## Ca2NiPt3As4 in P-4m2
DFT-r2SCAN results
number of electrons in occupied 3d states per Ni atom: 8.9
occupied Ni 3d band center relative to the Fermi level: -1.56 eV
number of electrons in occupied 5d states per Pt atom: 8.9
occupied Pt 5d band center relative to the Fermi level: -3.92 eV
number of electrons in occupied 4s states per As atom: 1.7
occupied As 4s band center relative to the Fermi level: -11.70 eV

## Ag4Cd2InGa in Cmmm, no. 65
PET-OMat-S (machine-learned potential) results
cell volume per atom: 19.5 Å³/atom

## ZrSnF6 in P2/c, no. 13, Al-for-Zr substitution (Al_Zr)
r2SCAN+rVV10 with HSE06 band edges results
remark: further charges may be stable
zero-phonon line (ZPL) for electron capture at q = 0: 3.47 eV
relaxation energy E_rel (electron capture, initial charge 0): 1.69 eV
mean phonon energy E_ph for capture of an electron by the 0 charge state: 53 meV
lower bound on the electron–phonon coupling strength (Huang–Rhys S) for electron capture at defect charge 0: 31.6
classical electron capture barrier ΔE_b (initial charge 0): 0.47 eV
peak emission energy E_em for electron capture at charge 0 (if radiative): 1.78 eV

## NaFe2I8 in C2/m, no. 12
r2SCAN+U+rVV10 results
number of electrons in occupied 3d states per Fe atom: 6.1
occupied Fe 3d band center relative to the Fermi level: -5.53 eV
number of electrons in occupied 5p states per I atom: 5.4
occupied I 5p band center relative to the Fermi level: -1.52 eV

## SrZn(SO4)2 in R-3, no. 148
DFT-r2SCAN results
basal-plane hole effective mass: 2.9 m0
hole effective mass along [001]: 39 m0

## Hf3NbAl2C2 in P3m1
DFT-r2SCAN results
ρλ along the worst axis: 32.5 ×10⁻¹⁶ Ω m²

## Nb3W2Mo4 in P-3m1, no. 164
DFT-r2SCAN results
total DOS at the Fermi energy calculated with SOC: 0.45 per eV per atom

## RbFeZrS3 in Cmcm, no. 63
r2SCAN + SOC results
orbital contribution to the Fe magnetic moment with spins oriented along the c axis: 0.080 Bohr magnetons
orbital contribution to the Zr magnetic moment with spins oriented along the c axis: -0.008 Bohr magnetons

## F-43m BN(110) on P42/nmc HfO2(100)
r2SCAN+rVV10 results
ideal work of separation (W_sep): 2.49 J m-2
shortest interatomic distance across the interface: 1.55 Å
interfacial dipole energy: 2.55 eV

## C6H3F3 in C2/c, no. 15
r2SCAN+rVV10 results
avg. Bader vol. (C): 9.5 Å³
avg. Bader vol. (H): 6.1 Å³
avg. Bader vol. (F): 16.0 Å³

## Cu2CdPbSeS3 in P1, no. 1
DFT-PBEsol results
cell volume per atom: 22.3 Å³/atom

## LaMnNP in P4/nmm, no. 129, +1.5% (001) biaxial strain
DFT-HSE06 results
magnetization M: 0.47 Bohr magnetons per atom